DFT results

## NiAs-type CrTe
r2SCAN results
specific heat capacity at 300 K: 0.280 J/g·K
C_el: 0.6 J/(mol K)

## VRu3Si2 (space group P4/mmm)
r2SCAN results
energy above hull (E_hull): 63 meV atom⁻¹
energy of cohesion: 6.07 eV per atom
DOS at E_F: 0.36 per eV per atom
band-structure Sommerfeld coefficient γ_band: 5.10 mJ/(mol K²)
D_calc: 8.94 g/cm^3

## Mn₂AuBr₈ (space group C2/m)
r2SCAN+U+rVV10 results
energy above hull (E_hull): 93 meV atom⁻¹
DOS at E_F: 0.23 per eV per atom
band-structure Sommerfeld coefficient γ_band: 5.8 mJ/(mol K²)
D_calc: 4.76 g/cm^3
formation energy per atom including spin-orbit coupling: -0.656 eV per atom

## GaAlSe₃ (space group R32)
r2SCAN results
lowest q = 0 optical phonon frequency ν_opt (minus sign if imaginary): 72.46 cm⁻¹
average linear thermal expansion coefficient at 300 K: 11.98 10⁻⁶/K
average Grüneisen parameter at 300 K: 1.543
heat capacity C_p at 300 K: 119.10 J/(mol K)
entropy at 298.15 K: 166.30 J/(mol K)

## NpCuAsH (space group P4/nmm)
r2SCAN results
energy above hull (E_hull): 0.0 meV atom⁻¹
energy of cohesion: 4.10 eV per atom
DOS at E_F: 0.04 per eV per atom
band-structure Sommerfeld coefficient γ_band: 0.44 mJ/(mol K²)
D_calc: 10.38 g/cm^3
formation energy per atom including spin-orbit coupling: -0.679 eV per atom

## La₃Pt₃Bi₄ (space group I-43d)
r2SCAN+rVV10 results
phonon contribution to the entropy (T = 50 K): 105 J/(mol K)
phonon contribution to the entropy (T = 100 K): 238 J/(mol K)
phonon contribution to the entropy (T = 200 K): 399 J/(mol K)
phonon contribution to the entropy (T = 298 K): 497 J/(mol K)
phonon contribution to the entropy (T = 600 K): 670 J/(mol K)
phonon contribution to the entropy (T = 1000 K): 797 J/(mol K)

## Fe₂PtCu (space group Pmmn)
r2SCAN results
energy above hull (E_hull): 73 meV atom⁻¹
energy of cohesion: 4.85 eV per atom
DOS at E_F: 0.50 per eV per atom
band-structure Sommerfeld coefficient γ_band: 4.72 mJ/(mol K²)
D_calc: 11.96 g/cm^3
formation energy per atom including spin-orbit coupling: -0.114 eV per atom

## Hf₂VB₆ (space group P6/mmm)
r2SCAN results
energy above hull (E_hull): 57 meV atom⁻¹
energy of cohesion: 6.97 eV per atom
DOS at E_F: 0.21 per eV per atom
band-structure Sommerfeld coefficient γ_band: 4.59 mJ/(mol K²)
D_calc: 9.36 g/cm^3
formation energy per atom including spin-orbit coupling: -0.914 eV per atom

## CoAu₈ (space group I4/mmm)
r2SCAN results
energy above hull (E_hull): 52 meV atom⁻¹
energy of cohesion: 3.52 eV per atom
DOS at E_F: 0.29 per eV per atom
band-structure Sommerfeld coefficient γ_band: 6.21 mJ/(mol K²)
D_calc: 17.72 g/cm^3
formation energy per atom including spin-orbit coupling: 0.046 eV per atom

## Sr₂MnTiO₆ (space group P4/mmm)
r2SCAN+U results
constant-volume heat capacity (Cv, 50 K): 28 J/(mol K)
constant-volume heat capacity (Cv, 100 K): 84 J/(mol K)
constant-volume heat capacity (Cv, 200 K): 161 J/(mol K)
constant-volume heat capacity (Cv, 298 K): 198 J/(mol K)
constant-volume heat capacity (Cv, 600 K): 234 J/(mol K)
constant-volume heat capacity (Cv, 1000 K): 243 J/(mol K)

## RbRuOsO₆ (space group Imma)
r2SCAN results
energy above hull (E_hull): 26 meV atom⁻¹
energy of cohesion: 4.88 eV per atom
DOS at E_F: 0.22 per eV per atom
band-structure Sommerfeld coefficient γ_band: 4.59 mJ/(mol K²)
D_calc: 6.09 g/cm^3
formation energy per atom including spin-orbit coupling: -1.308 eV per atom

## Na₆Pb₃P₄S₁₆ (space group R3m)
r2SCAN results
constant-volume heat capacity (Cv, 50 K): 226 J/(mol K)
constant-volume heat capacity (Cv, 100 K): 412 J/(mol K)
constant-volume heat capacity (Cv, 200 K): 577 J/(mol K)
constant-volume heat capacity (Cv, 298 K): 644 J/(mol K)
constant-volume heat capacity (Cv, 600 K): 699 J/(mol K)
constant-volume heat capacity (Cv, 1000 K): 713 J/(mol K)